Calculated properties

Compound & Space group & System & Theory & Result \\
\hline
Bi$_{3}$SbTe$_{6}$ & R-3m & oxygen interstitial & r2SCAN+rVV10, against HSE06's band edges & defect's acceptor level, above the valence-band top 0.41 eV; defect's deepest level, from the nearer band edge 0.31 eV \\
ordered CuIn$_{0.5}$Al$_{0.5}$Se$_{0.5}$S$_{1.5}$ & P1 & cobalt at the indium position & r2SCAN, against HSE06's band edges & defect's acceptor level, above the valence-band top 0.79 eV; defect's deepest level, from the nearer band edge 0.79 eV \\
ordered Cd$_{0.8}$Zn$_{0.2}$S & R3m & copper at the zinc position & r2SCAN, against HSE06's band edges & defect's acceptor level, above the valence-band top 1.46 eV; defect's deepest level, from the nearer band edge 0.74 eV; peak of the defect's emission 0.55 eV; defect's classical barrier to capture 0.39 eV \\
orthorhombic YF$_{3}$ & - & cadmium at the yttrium position & r2SCAN, against HSE06's band edges & defect's acceptor level, above the valence-band top 2.17 eV; defect's deepest level, from the nearer band edge 2.17 eV; peak of the defect's emission 5.46 eV; defect's classical barrier to capture 2.85 eV \\